DFT results

| Crystal | Symmetry | Functional | Stiffness coefficient c11 [GPa] | Stiffness coefficient c12 [GPa] | Stiffness coefficient c13 [GPa] | Stiffness coefficient c22 [GPa] | Stiffness coefficient c23 [GPa] | Stiffness coefficient c33 [GPa] |
|---|---|---|---|---|---|---|---|---|
| KNaPt(CN)4·3H2O | Cc | r²SCAN+rVV10 | 46.5 | 21.4 | 21.7 | 43.1 | 18.9 | 37.9 |
| MnRhTe4 | P2/m, no. 10 | r²SCAN+rVV10 | 49.3 | 30.2 | 29.8 | 97.9 | 37.9 | 86.5 |